First-principles data

| Compound | Symmetry | System | Functional | Remark | Result |
|---|---|---|---|---|---|
| GaInTe₃ | P2₁/m, monoclinic | - | rVV10 | - | lowest optical phonon at the zone centre (negative if imaginary) 23.47 cm⁻¹ |
| CsF₆NpTl | P312, trigonal | neptunium-237 Mössbauer spectra | DFT-r2SCAN | - | isomer shift against NpAl2 (Np) -7 mm/s |
| amorphous Te₀.₃Ge₀.₂₇Se₀.₂₅Ag₀.₁₈ | - | - | r2SCAN+rVV10 | a learned potential made the glass; this method failed its lab check; its conductivities tend to be low | Allen-Feldman thermal conductivity at 300 K 0.171 W/(m K); thermal diffusivity at 300 K 0.118 mm²/s |
| CdMg₂O₃ | Cc, monoclinic | - | DFT-r2SCAN | signs depend on the cell's orientation | Pockels coefficient (r33) -2.69 pm/V; Pockels coefficient (r11) 1.65 pm/V; Pockels coefficient (r62) -1.61 pm/V; Pockels coefficient (r21) -1.58 pm/V; Pockels coefficient (r13) 0.98 pm/V; Pockels coefficient (r23) 0.91 pm/V |